crystal  space group  case  functional  remark  result
orthorhombic Sc6SiS4  Cmcm, no. 63  -  DFT-r2SCAN  -  optical dielectric constant (real part, 633 nm) -4.2; imaginary relative permittivity (2nk) at 633 nm 8.1
monoclinic Al2ZnSr8  C2/m, no. 12  -  DFT-r2SCAN  -  elastic stiffness C44 17.7 GPa; elastic stiffness C55 7.9 GPa; elastic stiffness C66 18.0 GPa; elastic stiffness C15 -3.0 GPa; elastic stiffness C25 0.5 GPa; elastic stiffness C35 -1.6 GPa
rhombohedral TiMnNi2O6  R3, no. 146  -  r²SCAN+U  -  bulk modulus K 211 GPa
CaPdPt2Si2  P-3m1  -  DFT-r2SCAN  -  ρλ along the worst axis 33.9 ×10⁻¹⁶ Ω m²
Ba5CaTe6  C2/m  -  r²SCAN+rVV10  -  rms vibrational amplitude of barium along a single axis at T = 0 K 0.042 Å; rms vibrational amplitude of calcium along a single axis at T = 0 K 0.060 Å; rms vibrational amplitude of tellurium along a single axis at T = 0 K 0.043 Å
hexagonal NiRh2Mo3  P-6m2, no. 187  -  SevenNet-0 (machine-learned potential)  -  minimum optical phonon frequency ω_min at the Γ point (imaginary modes negative) 42.73 cm^-1
orthorhombic Al2NiLa  Cmcm, no. 63  -  DFT-r2SCAN  -  interband imaginary permittivity ε″ at 0.5 eV 43; interband imaginary permittivity ε″ at 0.75 eV 29; interband imaginary permittivity ε″ at 1 eV 35; interband imaginary permittivity ε″ at 1.25 eV 30; interband imaginary permittivity ε″ at 1.5 eV 24; interband imaginary permittivity ε″ at 2 eV 19
monoclinic MnCuCsCl5  C2/c, no. 15  -  r²SCAN+U+rVV10  -  Cu magnetic moment -0.54 μB; Mn magnetic moment 4.38 μB
hexagonal CuAu5  P-62m, no. 189  neutral O in an interstitial position, supercell size: 36 atoms, chemical potential limit: Cu-rich  r²SCAN+rVV10  -  energy of formation 0.68 eV
monoclinic ThTlSe2Cl  P21/m, no. 11  -  DFT-HSE06  -  theoretical min. direct gap 2.90 eV; bandgap calculated with spin–orbit coupling (SOC) 2.63 eV; theoretical direct band gap with SOC 2.87 eV
monoclinic PtPd8Co2  C2/m, no. 12  -  DFT-r2SCAN  -  N(E_F) with SOC 0.93 per eV per atom
stannite copper cadmium tin sulfide  I-42m, no. 121  +1.2% [100] uniaxial strain  DFT-PBEsol  without LO-TO splitting  highest-frequency Γ mode without LO–TO splitting 338 cm^-1